Simulation summary

TlAlF4 (I4/mcm); PBE; cell volume V 351.8 Å³; number of formula units Z 4; volume per atom 14.66 Å³
orthorhombic AgFeS<sub>2</sub> (No. 26); r²SCAN; volume of the unit cell 166.2 Å³; number of atoms in the cell 8
hexagonal WSeTe (No. 187); PBE+D3(BJ); conventional cell volume (Z = 2) 131.8 Å³; volume per atom 21.96 Å³
monoclinic La<sub>2</sub>Fe<sub>2</sub>Al<sub>2</sub>C (No. 12); r²SCAN; cell volume 266.8 Å³; number of formula units Z 2; volume per atom 19.06 Å³
face-centered cubic Ir; r²SCAN; volume of the conventional unit cell (4 atoms) 57.16 Å³
rhombohedral Tl<sub>2</sub>InWO<sub>3</sub>F<sub>3</sub> (No. 146); PBEsol; unit-cell volume (hexagonal axes) 556.3 Å³; number of atoms in the cell 30
monoclinic Pb<sub>5</sub>CdTe<sub>6</sub> (No. 12); GFN1-xTB (tight binding); cell volume 721.3 Å³; number of atoms in the cell 24
CsCl-type YCu; PET-OMat-S (machine-learned potential); volume of the conventional unit cell 41.82 Å³; number of atoms in the cell 2
VMoB2 (P-1); PET-OMat-S (machine-learned potential); unit cell volume (Z = 2) 78.21 Å³
TaW (Cmm2); r²SCAN+SOC; unit cell volume (12 atoms) 202.0 Å³
tetragonal GaAlP<sub>2</sub> (No. 115); PBEsol; unit cell volume 162.3 Å³; number of formula units Z 2; volume per atom 20.28 Å³
HfSeHBr (R3m); vdW-DF2; unit-cell volume (hexagonal axes) 249.3 Å³; number of formula units Z 3
monoclinic Ag<sub>2</sub>PbSnS<sub>2</sub>Se<sub>2</sub> (No. 5); PBEsol; cell volume V 395.5 Å³; number of atoms in the cell 16; volume per atom 24.72 Å³
orthorhombic TcSi<sub>2</sub>CN<sub>3</sub> (No. 62); r²SCAN; conventional cell volume 293.2 Å³; number of atoms in the cell 28
rock-salt MnO; HSE06; unit-cell volume (Z = 4) 86.80 Å³
orthorhombic Pb<sub>7</sub>Ti<sub>3</sub>O<sub>20</sub> (No. 65); r²SCAN+U+rVV10; cell volume V 766.8 Å³; number of atoms in the cell 60
cubic ZnHF (No. 216); r²SCAN; volume of the conventional unit cell (12 atoms) 115.8 Å³
monoclinic Y<sub>6</sub>O<sub>5</sub>F<sub>8</sub> (No. 14); r²SCAN; unit cell volume 994.1 Å³; number of atoms in the cell 76
tetragonal Sr<sub>2</sub>YPSe<sub>6</sub> (No. 140); r²SCAN; volume of the conventional unit cell (40 atoms) 1122 Å³
cubic BaSrAuSb (No. 216); PET-OMAD-S (machine-learned potential); cell volume 502.6 Å³; number of atoms in the cell 16
orthorhombic Sc<sub>2</sub>SiO<sub>5</sub> (No. 62); rigid-ion Morse (force field); cell volume (Z = 4) 407.4 Å³
orthorhombic PbAl<sub>2</sub>HfO<sub>6</sub> (No. 38); r²SCAN; unit cell volume (20 atoms) 223.1 Å³; volume per atom 11.16 Å³
orthorhombic Sc<sub>5</sub>As<sub>4</sub>Se (No. 71); r²SCAN+rVV10; unit cell volume (Z = 2) 405.6 Å³
GeSnO4 (F-43m); PBEsol; cell volume 596.4 Å³; number of atoms in the cell 24
monoclinic AgCr<sub>3</sub>V<sub>2</sub>S<sub>8</sub> (No. 8); r²SCAN; conventional cell volume 507.4 Å³; number of atoms in the cell 28
trigonal CsNaThF<sub>6</sub> (No. 147); r²SCAN; unit cell volume 305.1 Å³; number of atoms in the cell 18; volume per atom 16.95 Å³
monoclinic C<sub>7</sub>H<sub>6</sub>Br<sub>2</sub>N<sub>4</sub>Zn (No. 14); r²SCAN+rVV10; unit cell volume (80 atoms) 1011 Å³; volume per atom 12.64 Å³
monoclinic Al<sub>2</sub>Si<sub>2</sub>O<sub>7</sub> (No. 14); r²SCAN; volume of the conventional unit cell 228.8 Å³; number of formula units Z 2
GaVI3 (R3c); r²SCAN+rVV10; unit cell volume (hexagonal axes) 1006 Å³; number of formula units Z 6; volume per atom 33.55 Å³
orthorhombic PbV<sub>2</sub>O<sub>6</sub> (No. 21); r²SCAN; cell volume (54 atoms) 797.9 Å³
Mn2FePb (P4/mmm); MACE-MPA-0 (machine-learned potential) (remark: doubtful: it relaxed to a cell whose proportions differ from the given one's by over 8%); conventional cell volume (4 atoms) 62.85 Å³
tetragonal LiAgAl<sub>2</sub>Se<sub>4</sub> (No. 82); r²SCAN; unit cell volume 383.5 Å³; number of atoms in the cell 16